YSc₂AlN₄ (space group I4̄m2, No. 119) | PBEsol | unit-cell volume (16 atoms) 183.8 Å³